{"formula": "orthorhombic RbLu2F7", "sg": "#65", "xc": "PBE", "cell volume V [Å³]": 341.6, "number of atoms in the cell": 20}
{"formula": "monoclinic GeSi3", "sg": "#10", "xc": "PET-OMAD-S (machine-learned potential)", "cell volume V [Å³]": 164.9, "number of formula units Z": 2}
{"formula": "Mg2Pt8As", "sg": "P4/mmm", "xc": "r2SCAN", "cell volume V (Z = 1) [Å³]": 171.9}
{"formula": "hexagonal BaTl2", "sg": "#194", "xc": "PBE", "cell volume V (6 atoms) [Å³]": 215.4}
{"formula": "fluorite-type lanthanum dihydride", "xc": "PBE+D3", "cell volume V [Å³]": 175.7, "number of formula units Z": 4}
{"formula": "cubic NiZnAs", "sg": "#216", "xc": "r2SCAN", "cell volume V [Å³]": 177.0, "number of atoms in the cell": 12, "volume per atom [Å³]": 14.75}
{"formula": "orthorhombic iron(III) titanate", "sg": "#60", "xc": "r2SCAN+U", "cell volume V (32 atoms) [Å³]": 338.6}
{"formula": "orthorhombic MgHgTe2", "sg": "#31", "xc": "HISS", "cell volume V [Å³]": 252.7, "number of atoms in the cell": 8, "volume per atom [Å³]": 31.59}
{"formula": "hexagonal LaBeB", "sg": "#187", "xc": "r2SCAN", "cell volume V [Å³]": 49.53, "number of atoms in the cell": 3}
{"formula": "cubic tantalum(II) oxide", "sg": "#221", "xc": "r2SCAN+rVV10", "cell volume V [Å³]": 74.04, "number of atoms in the cell": 6}
{"formula": "trigonal Ga2Al2As3Sb", "sg": "#156", "xc": "AM05", "cell volume V [Å³]": 194.6, "number of formula units Z": 1}
{"formula": "cubic Pb2ZrSnO6", "sg": "#225", "xc": "PBE", "cell volume V [Å³]": 573.5, "number of formula units Z": 4}
{"formula": "cubic Ni3Pd", "sg": "#225", "xc": "PBE", "cell volume V [Å³]": 195.5, "number of atoms in the cell": 16}
{"formula": "monoclinic Zn7HfTaO4N5", "sg": "#9", "xc": "HSE06", "cell volume V (Z = 4) [Å³]": 913.7}
{"formula": "monoclinic Ge2SeTe", "sg": "#11", "xc": "LDA", "cell volume V [Å³]": 187.2, "number of atoms in the cell": 8}
{"formula": "tetragonal Ca2Zn", "sg": "#139", "xc": "r2SCAN", "cell volume V [Å³]": 181.0, "number of atoms in the cell": 6}